Formula & Space group & System & Method & Remark & Result \\
\hline
(0001) C14 Laves phase TaFe$_2$ surface & - & outermost layer Ta, subsurface Fe & r²SCAN & - & electron work function 4.34 eV \\
amorphous Se$_{95}$As$_5$ & - & - & r2SCAN with HSE06's shift & a learned potential made the glass & RI at 1550 nm 2.645 \\
AgMnSnSe$_4$ & Imma, orthorhombic & - & r²SCAN & - & ρ$_{calc}$ 5.83 g/cm3 \\
CaPt2GeSi & P4/nmm & - & r²SCAN & - & Ge NQCC (absolute value) 11.4 MHz; Ge NQR frequency ν$_{NQR}$ (highest line) 1.91 MHz; main component V$_{zz}$ of the EFG tensor at Si -2.46 ×10²¹ V/m²; EFG asymmetry parameter η at the Si site 0.00 \\
1T-VSe2 & P-3m1 & - & rVV10 & - & cell volume per atom 20.8 Å³/atom \\
KMn$_3$O$_6$ & Cmcm, orthorhombic & - & r2SCAN+U+rVV10 & - & calculated bandgap 1.29 eV \\
SnWS$_2$Se$_2$ & C2/m, monoclinic & - & rVV10 & - & E$_{form}$ -0.37 eV/atom \\
Y$_8$IrAg$_2$ & C2/m, monoclinic & - & r²SCAN & - & total spin magnetic moment with spin-orbit coupling 1.02 μB per formula unit \\
zircon (ZrSiO$_4$) & - & O vacancy & HSE06 & - & (2+/0) level relative to the valence band maximum 3.37 eV; (2+/0) level's depth below the conduction band minimum 3.08 eV; (0/-) level relative to the valence band maximum 5.88 eV; (0/-) level's depth below the conduction band minimum 0.57 eV; (-/2-) level relative to the valence band maximum 5.96 eV; (-/2-) level's depth below the conduction band minimum 0.49 eV \\
Ba$_3$YbTa$_2$O$_9$ & P-3m1, trigonal & - & r²SCAN & - & CIELAB lightness L* 36; a* value 12; CIELAB b* -8; chroma (C*$_{ab}$) 14 \\
ZrCo2Zn & P4/mmm & - & r²SCAN & - & D(E$_F$) 0.081 per eV per atom \\
ZrICl & C2/m, monoclinic & - & rVV10 & - & E$_{form}$ -1.52 eV/atom \\